Calculated properties

Calculations on CdSb2 in Pna2_1 with r²SCAN and r²SCAN+rVV10 (remark: signs depend on the cell's orientation) yield a Pockels coefficient (r42) of 2.48 pm/V, a Pockels coefficient (r13) of -1.96 pm/V, a Pockels coefficient (r51) of -1.94 pm/V, a Pockels coefficient (r33) of 1.68 pm/V and a Pockels coefficient (r23) of 1.43 pm/V.

With r2SCAN, we obtain for SmPO4 in P6422 (remark: signs depend on the cell's orientation) a Pockels coefficient (r41) of -0.07 pm/V.

Calculations on Li4Ga3Si3O12Cl in P-43n with r2SCAN (remark: signs depend on the cell's orientation) yield a Pockels coefficient (r41) of -0.64 pm/V.

With r2SCAN, we obtain for SrCaTi2N4 in P4mm (remark: signs depend on the cell's orientation) a Pockels coefficient (r51) of -1.03 pm/V, a Pockels coefficient (r13) of -0.34 pm/V and a Pockels coefficient (r33) of 0.05 pm/V.